Calculations on monoclinic tungsten(VI) oxide in P2_1/c (temperature: 300) with r²SCAN+U yield a lattice thermal conductivity in its best direction at 300 K by the Boltzmann equation in r2SCAN+U of 9.78 W/(m K), a mean lattice thermal conductivity with one isotope of each element at 300 K by the Boltzmann equation in r2SCAN+U of 6.98 W/(m K), a share of the heat-carrying phonons' scattering that is by four-phonon collisions at 300 K by the Boltzmann equation in r2SCAN+U of 7.8 %, a free path beyond which half of the heat is carried at 300 K by the Boltzmann equation in r2SCAN+U of 14.2 nm, a lattice thermal conductivity along a at 300 K by the Boltzmann equation in r2SCAN+U of 9.78 W/(m K) and a lattice thermal conductivity along b at 300 K by the Boltzmann equation in r2SCAN+U of 5.68 W/(m K).